{"formula": "magnesium vanadium oxide MgV2O4", "sg": "Cmcm, #63", "xc": "PBEsol+DMFT", "electronic heat capacity coefficient γ [mJ/(mol K²)]": 92.54}
{"formula": "vanadium phosphide VP4", "sg": "C2/m, #12", "case": "(001) surface, 14.6 Å thin film", "xc": "PBEsol+DMFT", "electronic heat capacity coefficient γ [mJ/(mol K²)]": 5.250}
{"formula": "zirconium nickel germanide ZrNiGe4", "sg": "P4/mmm, #123", "xc": "PBEsol+DMFT", "electronic heat capacity coefficient γ [mJ/(mol K²)]": 7.080}
{"formula": "ruthenium nickel aluminum silicide Ru2Ni3Al3Si2", "sg": "Amm2, #38", "xc": "PBEsol+DMFT", "electronic heat capacity coefficient γ [mJ/(mol K²)]": 6.32}
{"formula": "Ti2SiSb3", "sg": "P-4m2, #115", "xc": "PBEsol+DMFT", "electronic heat capacity coefficient γ [mJ/(mol K²)]": 5.892}
{"formula": "nickel selenide Ni4Se", "sg": "P-421c, #114", "xc": "PBEsol+DMFT", "electronic heat capacity coefficient γ [mJ/(mol K²)]": 9.745}
{"formula": "iron aluminum boride Fe3Al2B2", "sg": "Cmmm, #65", "xc": "PBEsol+DMFT", "electronic heat capacity coefficient γ [mJ/(mol K²)]": 33.285}
{"formula": "ordered MoSi0.5Ge0.5", "sg": "P2/m, #10", "xc": "PBEsol+DMFT", "electronic heat capacity coefficient γ [mJ/(mol K²)]": 4.390}
{"formula": "L10 VIr", "sg": "P4/mmm", "case": "+3.6% shear strain between [110] and [001]", "xc": "PBEsol+DMFT", "electronic heat capacity coefficient γ [mJ/(mol K²)]": 6.684}
{"formula": "vanadium tantalum germanide V2TaGe6", "sg": "C222, #21", "xc": "PBEsol+DMFT", "electronic heat capacity coefficient γ [mJ/(mol K²)]": 18.414}
{"formula": "Hf3Mn2In", "sg": "Cmmm", "xc": "PBEsol+DMFT", "electronic heat capacity coefficient γ [mJ/(mol K²)]": 16.344}
{"formula": "cobalt copper selenide Co4CuSe8", "sg": "F-43m, #216", "case": "uniaxial strain ∥ [001]: +2.4%", "xc": "PBEsol+DMFT", "electronic heat capacity coefficient γ [mJ/(mol K²)]": 22.74}
{"formula": "Ti2WMoS2Se6", "sg": "Pmm2, #25", "case": "+2% biaxial (010) strain at constant perpendicular cell length", "xc": "PBEsol+DMFT", "electronic heat capacity coefficient γ [mJ/(mol K²)]": 18.90}
{"formula": "MgCo2BiO6", "sg": "R3", "xc": "PBEsol+DMFT", "electronic heat capacity coefficient γ [mJ/(mol K²)]": 14.92}
{"formula": "strontium calcium nickel silicide SrCaNi2Si2", "sg": "P4mm, #99", "xc": "PBEsol+DMFT", "electronic heat capacity coefficient γ [mJ/(mol K²)]": 12.030}
{"formula": "Mo3S4Se2", "sg": "P3m1", "case": "on the lattice of Zr3S4Se2", "xc": "PBEsol+DMFT", "electronic heat capacity coefficient γ [mJ/(mol K²)]": 48.006}